Task: estimate the DFT-r2SCAN result for Rb₃Pm₂SmO₆ (space group C2/m, No. 12).
Answer: O 2p orbital occupancy per atom 5.0 and occupied O 2p band centre relative to the VBM -0.91 eV